DFT results

## CaCd3 (Pm-3m)
DFT-PBEsol results
ρ$_{ph}$(300 K) along the most conductive axis: 15.91 micro-ohm cm
ρ$_{max}$/ρ$_{min}$ over crystal directions: 1.00
resistivity of a square wire of width 8 nm at room temperature: 24.8 micro-ohm cm

## NiAs-type PtSn (P63/mmc)
DFT-PBEsol results
resistivity ρ at 300 K: 7.7 micro-ohm cm

## scheelite-type NaTcO4 (I41/a)
r²SCAN+rVV10 results
pressure derivative of the average refractive index (dn/dP): 22.05 10⁻³ per GPa
highest photoelastic stress coefficient: 7.6 per TPa
maximum acousto-optic figure of merit M$_2$ for longitudinal waves: 15.33 10⁻¹⁵ s³/kg
maximum Brillouin figure of merit n⁷p²/(ρv): 433.1 10⁻⁹ m² s/kg

## O3-NaRhO$_2$, -1.5% (0001) biaxial strain
DFT-PBEsol results
wavenumber of the lowest-lying optical phonon at the Brillouin zone centre (negative if imaginary): 179.2 1/cm
direction-averaged lattice contribution to the thermal conductivity at room temperature: 38.22 W/mK
κ$_{ph}$(300 K) perpendicular to the c axis: 52.97 W/mK
c-axis κ$_{lat}$ at room temperature: 8.732 W/mK
average κ$_L$ at room temperature (isotopically pure): 38.27 W/mK